DFT results

Compound, Space group, Case, Functional, Result
PtZn2Ge, P63/mmc, "(0001) biaxial strain, ε = -3%", r²SCAN, strain normal to the (0001) plane 1.565 %
HfO(NO3)2, C2/c, -, r²SCAN+rVV10, formation energy -1.29 eV/atom
Yb6LuScO2, Fm-3m, -, GGA-PBEsol, Poisson's ratio (Hill average) 0.260; longitudinal speed of sound in a polycrystal 3.126 km/s; transverse speed of sound in a polycrystal 1.781 km/s; elastic Debye temperature 209.6 K
CaBi6O4(PO4)4, P-1, -, r²SCAN shifted to the HSE06 gap with spin–orbit coupling, refractive index at long wavelengths 2.06; electronic permittivity 4.23; refractive index at 589 nm 2.12; birefringence at long wavelengths 0.057; birefringence at 589 nm 0.065; Abbe number 25